DFT results

We ran r²SCAN on Pt$_3$Cu$_4$Au in I4/mmm and found that its elastic tensor component C$_{11}$ is 273 GPa, its elastic tensor component C$_{12}$ is 161 GPa, its elastic tensor component C$_{13}$ is 183 GPa, its elastic tensor component C$_{33}$ is 212 GPa, its elastic tensor component C$_{44}$ is 95.3 GPa and its elastic tensor component C$_{66}$ is 80.8 GPa.

When Mg2Ni3O8 in C2/m is calculated with r2SCAN+U, the elastic tensor component C$_{46}$ is -10.0 GPa.